Comparing methods with experiment: density

BaTiO3 (Pm-3m)
- calculated, DFT-LDA: 6.346 g/cm³
- lab: 6.02 g/cm³ (cubic)
- lab: 6 g/cm³ (cubic perovskite)

KFe2S3 (Cmcm)
- calculated, r2SCAN+rVV10: 3.1 g/cm³
- calculated, DFT (PBE): 3.01 g/cm³
- calculated, r2SCAN meta-GGA: 2.97 g/cm³
- lab: 3.1 g/cm³ (rasvumite, measured specific gravity)
- lab: 3.04 g/cm³ (rasvumite, from X-ray cell)

ZrNI (Pmmn)
- calculated, DFT (PBE): 4.68 g/cm³
- lab: 5.31 g/cm³ (FeOCl type, X-ray density, X-ray powder diffraction)

perovskite BaUS3
- calculated, DFT (PBE): 5.55 g/cm³
- calculated, r2SCAN meta-GGA: 5.49 g/cm³
- calculated, r2SCAN+rVV10: 5.58 g/cm³
- lab: 5.6 g/cm³ (GdFeO3 type, X-ray density, X-ray powder diffraction)

2H-MoSe2 (P63/mmc)
- calculated, r2SCAN meta-GGA: 6.47 g/cm³
- calculated, rev-vdW-DF2: 6.85 g/cm³
- calculated, optB86b-vdW: 6.85 g/cm³
- calculated, vdW-DF3-opt2: 6.82 g/cm³
- calculated, r2SCAN+D4: 6.68 g/cm³
- calculated, r2SCAN+rVV10: 6.81 g/cm³
- lab: 6.9 g/cm³
- lab: 6.98 g/cm³ (2H)
- lab: 6.9806 g/cm³ (hexagonal, single crystal)

chalcopyrite ZnGeP2 (I-42d)
- calculated, HSE06 hybrid DFT: 4.13 g/cm³
- calculated, DFT (PBE): 4.049 g/cm³
- calculated, DFT (PBEsol): 4.213 g/cm³
- calculated, HSE06+D3: 4.28 g/cm³
- calculated, r2SCAN+rVV10: 4.21 g/cm³
- calculated, DFT-LDA: 4.322 g/cm³
- calculated, r2SCAN meta-GGA: 4.17 g/cm³
- calculated, r2SCANh: 4.18 g/cm³
- lab: 4.175 g/cm³ (chalcopyrite)
- lab: 4.17 g/cm³ (chalcopyrite)
- lab: 4.12 g/cm³ (single crystal)
- lab: 4.18 g/cm³ (chalcopyrite, 298 K, X-ray)

SrBPO5 (P3121)
- calculated, HSE06 hybrid DFT: 3.73 g/cm³
- calculated, r2SCAN+rVV10: 3.8 g/cm³
- calculated, r2SCAN meta-GGA: 3.75 g/cm³
- lab: 3.77 g/cm³ (trigonal, experimental density)
- lab: 3.699 g/cm³ (trigonal, X-ray density)

SnCl2·2H2O (P21/c)
- calculated, r2SCAN+rVV10: 2.92 g/cm³
- lab: 2.71 g/cm³ (monoclinic, 298 K)
- lab: 2.7 g/cm³ (288 to 298 K)

Hg4GeS6 (Cc)
- calculated, HSE06 hybrid DFT: 6.57 g/cm³
- calculated, DFT (PBE): 6.359 g/cm³
- calculated, r2SCAN meta-GGA: 6.64 g/cm³
- calculated, r2SCAN+rVV10: 6.82 g/cm³
- lab: 6.92 g/cm³ (low-temperature, monoclinic, X-ray density)
- lab: 6.9 g/cm³ (low-temperature monoclinic)
- lab: 6.88 g/cm³ (low-temperature monoclinic)

Eu5Pb3 (I4/mcm)
- calculated, r2SCAN meta-GGA: 8.51 g/cm³
- lab: 8.35 g/cm³ (W5Si3 type)

high-pressure UO3
- calculated, r2SCAN meta-GGA: 8.8 g/cm³
- calculated, r2SCAN+rVV10: 8.99 g/cm³
- calculated, HSE06 hybrid DFT: 8.634 g/cm³
- lab: 8.85 g/cm³ (η, X-ray)

pyrite-type PdAs2
- calculated, DFT (PBE): 7.584 g/cm³
- calculated, r2SCAN+rVV10: 7.86 g/cm³
- calculated, DFT (PBEsol): 7.893 g/cm³
- calculated, r2SCAN meta-GGA: 7.77 g/cm³
- calculated, DFT-LDA: 8.081 g/cm³
- lab: 7.93 g/cm³ (pyrite, single crystal, calculated from the measured unit cell)
- lab: 7.9 g/cm³
- lab: 7.94 g/cm³ (pyrite, 298 K)
- lab: 7.935 g/cm³ (pyrite, 298 K)

TlGaSe2 (I4/mcm)
- calculated, DFT (PBE): 6.49 g/cm³
- calculated, DFT-LDA: 7.391 g/cm³
- calculated, r2SCAN+rVV10: 6.94 g/cm³
- calculated, DFT (PBEsol): 7.1 g/cm³
- calculated, r2SCAN meta-GGA: 6.72 g/cm³
- calculated, HSE06 hybrid DFT: 6.65 g/cm³
- calculated, HSE06+D3: 7.23 g/cm³
- calculated, r2SCANh: 6.74 g/cm³
- lab: 6.72 g/cm³ (TlSe type, high-pressure form II, directly measured density)

buckhornite (Pb2BiAuTe2S3)
- calculated, r2SCAN+rVV10: 8.16 g/cm³
- lab: 8.25 g/cm³ (buckhornite, orthorhombic, calculated from X-ray cell)
- lab: 8.34 g/cm³ (buckhornite, orthorhombic, calculated from X-ray cell)
- lab: 8.347 g/cm³ (buckhornite, orthorhombic, calculated from X-ray cell)

SbF3 (Ama2)
- calculated, optB86b-vdW: 4.64 g/cm³
- calculated, r2SCAN+D3: 4.67 g/cm³
- calculated, rev-vdW-DF2: 4.57 g/cm³
- calculated, r2SCAN+rVV10: 4.78 g/cm³
- calculated, HSE06+D3: 4.499 g/cm³
- calculated, PBE+D3: 4.47 g/cm³
- calculated, r2SCAN+D4: 4.66 g/cm³
- calculated, r2SCAN meta-GGA: 4.52 g/cm³
- lab: 4.38 g/cm³
- lab: 4.379 g/cm³ (orthorhombic, 294 K)
- lab: 4.4 g/cm³ (298 K)

alpha-NiAs2
- calculated, r2SCAN meta-GGA: 7.2 g/cm³
- lab: 7.25 g/cm³ (α, directly measured density)
- lab: 7.24 g/cm³ (pararammelsbergite, 298 K, X-ray cell volume)